r2SCAN+rVV10 predicts that C7H12Ag3N3O6S in P-1, No. 2 has an elastic constant C24 of -6.5 GPa, an elastic constant C25 of 3.8 GPa, an elastic constant C26 of 4.1 GPa, an elastic constant C34 of -0.9 GPa, an elastic constant C35 of 8.4 GPa and an elastic constant C36 of 1.3 GPa.
r²SCAN predicts that Rb2SbO(OH)5 in P-1 has a formation enthalpy of -1.43 eV atom⁻¹.
r2SCAN-L gives PtAgCu6 in P4/mmm a formation enthalpy of -0.04 eV atom⁻¹.
LDA predicts that RbPbIrH6 in P3m1 (on the lattice of KPbIrH6) has a computed Eg (direct) of 2.136 eV.
r2SCAN+rVV10 with HSE06 band edges predicts that Mg3P2 (110) deposited on Ge3N4 (10-10) has a band offset VBM(Mg3P2) − VBM(Ge3N4) of 1.19 eV and a band offset CBM(Mg3P2) − CBM(Ge3N4) of -0.40 eV.
r2SCAN+rVV10 gives CsCmTe4 in P4/nbm, No. 125 a net magnetisation of 0.00 μB per formula unit.
r2SCAN with HSE06 band edges predicts that Li_In in In3PO4 in P6_3, No. 173 (growth conditions most conducive to defect formation) has a formation energy at the VBM for charge state 0 of 0.33 eV and a formation energy at the VBM for charge state -2 of 2.90 eV.
r²SCAN predicts that CrNi14Al intermetallic in P4/mmm, No. 123 has a cell volume per atom of 10.8 Å^3/atom.